r2SCAN+rVV10 predicts that BaF$_{5}$Sb (Pbcm, #57) has a conventional cell volume of 474.9 Å³ and a number of formula units Z of 4.
DFT (PBEsol) predicts that O$_{4}$SbY (Cmmm, #65) has a volume of the conventional unit cell (12 atoms) of 159.4 Å³.
SevenNet-0 (machine-learned potential) gives Hf3Ru4Zn (R-3m) a unit cell volume (hexagonal axes) of 391.4 Å³ and a number of atoms in the cell of 24.
r2SCAN+rVV10 predicts that Ba$_{5}$Bi$_{2}$O$_{2}$ (P4/mmm, #123) has a cell volume of 304.8 Å³ and a number of formula units Z of 1.
GFN1-xTB (tight binding) predicts that GeSi$_{2}$Sn (R3m, #160) has a cell volume V (hexagonal axes) of 295.0 Å³ and a number of atoms in the cell of 12.
DFT (r2SCAN) gives AlAu$_{2}$LaZn (I-4m2, #119) a cell volume of 209.9 Å³ and a number of formula units Z of 2.
r2SCAN+rVV10 gives AgHfIr (Cmcm, #63) a unit cell volume (Z = 4) of 208.8 Å³.
DFT (r2SCAN) gives double perovskite Ba$_{2}$MnMoO$_{6}$ (Fm-3m, #225) a cell volume V of 548.0 Å³ and a number of atoms in the cell of 40.
MACE-MPA-0 (machine-learned potential) gives BaS$_{8}$Sn$_{2}$Sr$_{3}$ (C2, #5) a volume of the conventional unit cell (28 atoms) of 813.4 Å³.
DFT (r2SCAN) predicts that YAg2Au8 (C2/m) has a unit cell volume of 402.2 Å³ and a number of atoms in the cell of 22.
r2SCAN+rVV10 predicts that C$_{3}$H$_{8}$NO$_{6}$PZn (P2$_{1}$/c, #14) has a volume of the unit cell (80 atoms) of 710.4 Å³ and a volume per atom of 8.880 Å³.
DFT (r2SCAN) gives Ba$_{2}$C$_{4}$KN$_{8}$Y (P422, #89) a conventional cell volume (16 atoms) of 233.3 Å³.